MgIrP [#14] | mBEEF | density of states within about 0.4 eV of the Fermi level 0.205 states/eV per atom